Simulation summary

With r²SCAN+U, we obtain for Ba2Ni(BO3)2 (C2/m, no. 12) a calculated band gap of 3.86 eV.